DFT results

At the r2SCAN+rVV10 level, melt-quenched amorphous Si₀.₆₁Ba₀.₃₉O₁.₆₁ (remark: a learned potential made the glass) shows a Cahill–Pohl κ_min at 300 K of 0.71 W/m-K, a Cahill-Pohl minimum thermal conductivity at high temperature of 0.76 W/m-K, a longitudinal sound velocity of 4.17 km/s and a shear wave velocity of 2.24 km/s.
According to r2SCAN with spin–orbit coupling, holes in SrGeO3 (space group P-1) (remark: The holes are so heavy that they may hop rather than move in bands, which the calculation assumes) has a S at carrier concentration 1e+18 cm⁻³ and T = 600 K of 768 uV/K, a S at carrier concentration 1e+19 cm⁻³ and T = 600 K of 570 uV/K, a S at carrier concentration 1e+20 cm⁻³ and T = 600 K of 371 uV/K and a S at carrier concentration 1e+21 cm⁻³ and T = 600 K of 168 uV/K.
According to HSE06 with spin-orbit coupling where it matters, at 300 K, BiAsO4 (space group I41/a) has a density of states effective mass for electrons m_de with the HSE06 hybrid functional of 1.82 m0.
According to r²SCAN, Sr₂Au₄In₅ (space group Immm) has a partial DOS of Sr 4d states at E_F per eV and Sr atom of 0.38, a partial DOS of Au 5d states at E_F per eV and Au atom of 0.070, a partial DOS of In 5s states at E_F per eV and In atom of 0.070 and a partial DOS of In 5p states at E_F per eV and In atom of 0.41.
According to DD-r2SCANH with spin-orbit coupling, BaLa₂ZnO₅ (space group I4/mcm) has an E_g^dir − E_g (DD-r2SCANH) of 0.34 eV.
According to r2SCAN+rVV10, CaGa₄O₇ (space group C2/c) (remark: or more) has a largest principal effective mass of holes of 50 m0.
According to r²SCAN, NbRu2Al (space group Fm-3m) (+1.5% biaxial strain in the (001) plane) has a density of states within about 0.2 eV of the Fermi energy of 0.042 states/eV per atom, a total energy per atom referenced to zero strain of 9.727 meV atom⁻¹ and a direction-averaged in-plane stress σ_ip (positive for tension) of 7.006 GPa.
At the HSE06 level, MnPdO₄ (space group C2/m) (remark: not the ground state) shows a conduction-band effective mass of 0.87 m0.